Simulation summary

Within DFT (LDA), TaHf₂W₃ (P4/mmm) is found to have a conventional cell volume (6 atoms) of 102.3 Å³.
Within DFT-PBEsol, LiZnSi (F4̄3m) is found to have a conventional cell volume of 193.1 Å³ and a number of formula units Z of 4.
Within PET-MAD-S 1.6 (machine-learned potential), NbS (niobium(II) sulfide) (I4₁md) is found to have a conventional cell volume of 125.8 Å³ and a number of atoms in the cell of 8.
ZrTaPtZn (P4mm) was studied in DFT-PBEsol, where its conventional cell volume (Z = 1) equals 67.87 Å³.
Na₂PdH₄ (I4/mmm) was studied in r2SCANh, where its conventional cell volume (Z = 2) equals 180.9 Å³.
Within DFT-PBEsol, cubic double perovskite Rb₂KBiF₆ is found to have a conventional cell volume of 849.3 Å³ and a number of formula units Z of 4.
CuSbS (Pnma) was studied in DFT-r2SCAN, where its conventional cell volume equals 269.6 Å³ and its number of atoms in the cell equals 12.
Within r2SCAN+rVV10, WMoCrC₃ (P3m1) is found to have a conventional cell volume (6 atoms) of 58.03 Å³.
Within r2SCAN+rVV10, Zn₂SnSb₂I₂ (P4̄m2) is found to have a conventional cell volume of 235.3 Å³ and a number of atoms in the cell of 7.
TaVCrC (P-3m1) was studied in DFT (LDA), where its conventional cell volume (Z = 2) equals 94.05 Å³.
Within r2SCAN+rVV10, AsOF (Pna2₁) is found to have a conventional cell volume of 194.8 Å³ and a number of formula units Z of 4.
TiNi₂As₂ (P3̄m1) was studied in r2SCAN+rVV10, where its conventional cell volume (Z = 1) equals 73.97 Å³ and its volume per atom equals 14.79 Å³.
Sn₅Si₇ (Cm) was studied in DFT-PBEsol, where its conventional cell volume equals 611.1 Å³ and its number of atoms in the cell equals 24.
SrCa₂Al₂As₄ (C2/m) was studied in DFT-r2SCAN, where its conventional cell volume equals 476.7 Å³ and its number of atoms in the cell equals 18.
Within DFT-PBEsol, In₅As₄Sb (I4̄m2) is found to have a conventional cell volume of 589.6 Å³ and a number of atoms in the cell of 20.
Within r2SCAN0, Rb₃LaBr₆ (R3) is found to have a conventional cell volume (hexagonal axes) of 1314 Å³ and a number of formula units Z of 3.